When a neutral Mg vacancy (V_Mg) in Mg₆HfS₈ [Fm3̄m, No. 225] (Mg-rich conditions) is calculated with r²SCAN, the defect formation enthalpy ΔHf is 5.33 eV.

When a neutral Sc vacancy (V_Sc) (next to 2 C and 1 O) in Sc₈C₃O [R3̄m, No. 166] (48-atom cell, chemical potentials of the pure elements) is calculated with PBEsol, the defect formation enthalpy ΔHf is 3.41 eV.